Computed values

## ordered Sb2Se0.25S0.25Te2.5 (P-1, triclinic)
PET-OMAD-S+D3(BJ) (machine-learned potential) results
cell volume V: 571.9 Å³
number of atoms in the cell: 20

## InTaO4 (Cmmm, orthorhombic)
revTPSS results
conventional cell volume: 151.2 Å³
number of formula units Z: 2

## SnHf3Ge4 (P3m1)
DFT (PBE) results
cell volume: 428.7 Å³
number of formula units Z: 2

## Cs6Cu12ScTi2Mo2ReTe8Se12S4 (C2, monoclinic)
r2SCAN meta-GGA results
cell volume (Z = 2): 3055 Å³

## Ba2Ag (P-3m1, trigonal)
WC results
unit cell volume: 138.0 Å³
number of atoms in the cell: 3
volume per atom: 45.99 Å³

## TiO(SeO3) (P21/c, monoclinic)
r2SCAN+rVV10 results
volume of the unit cell (Z = 4): 303.4 Å³

## Ag5Co2S4Br (Imm2, orthorhombic)
PET-OMat-S (machine-learned potential) results
remark: doubtful: it relaxed to a cell whose proportions differ from the given one's by over 8%
cell volume: 460.5 Å³
number of formula units Z: 2

## Ba2ZnSeO6 (R-3m)
DFT (PBEsol) results
volume of the unit cell (hexagonal axes, 60 atoms): 783.3 Å³

## Cd4SSe3 (P4/mmm, tetragonal)
SevenNet-l3i5 (machine-learned potential) results
volume of the unit cell: 184.6 Å³
number of formula units Z: 1

## Zr9C2N4 (P-3c1, trigonal)
r2SCAN meta-GGA results
volume of the conventional unit cell (Z = 2): 443.4 Å³

## SrBi (P63/mmc, hexagonal)
r2SCAN meta-GGA results
conventional cell volume: 316.0 Å³
number of atoms in the cell: 8

## Y17Zr20N40 (R-3m)
DFT (PBEsol) results
unit cell volume (hexagonal axes, 231 atoms): 3088 Å³

## schiavinatoite (NbBO4)
r2SCAN+rVV10 results
unit cell volume (24 atoms): 211.9 Å³
volume per atom: 8.830 Å³

## ZrWSn2Se4S4 (C2/m, monoclinic)
MACE-MPA-0 (machine-learned potential) results
unit cell volume (Z = 2): 605.0 Å³

## Ge5Sn3 (R3m, rhombohedral)
HSE06 hybrid DFT results
volume of the conventional unit cell (hexagonal axes): 657.0 Å³
number of formula units Z: 3
volume per atom: 27.38 Å³

## L21 MnNi2Al
DFT (PBEsol) results
cell volume (Z = 4): 186.3 Å³

## PbMnBr4 (P2/m, monoclinic)
SevenNet-0+D3(BJ) (machine-learned potential) results
cell volume: 185.1 Å³
number of formula units Z: 1

## Rh2CdIn3 (Fmmm, orthorhombic)
DFT-LDA results
unit-cell volume: 483.2 Å³
number of atoms in the cell: 24

## Li3YAs2 (P-3m1)
PET-MAD-S 1.6 (machine-learned potential) results
unit-cell volume (6 atoms): 104.9 Å³
volume per atom: 17.48 Å³

## ZrVCl6 (P-31c)
r2SCAN+U+rVV10 results
unit cell volume: 394.1 Å³
number of formula units Z: 2
volume per atom: 24.63 Å³

## Sc2PAs (P63/mmc, hexagonal)
DFT (PBEsol) results
unit cell volume: 153.8 Å³
number of formula units Z: 2
volume per atom: 19.23 Å³

## Zr4FeP (P4/mcc)
DFT (PBE) results
cell volume V (12 atoms): 224.8 Å³
volume per atom: 18.73 Å³

## Bi-I
DFT (PBEsol) results
cell volume V (hexagonal axes): 206.1 Å³
number of atoms in the cell: 6

## ScB7N8 (Cm, monoclinic)
GFN1-xTB (tight binding) results
volume of the unit cell (32 atoms): 292.5 Å³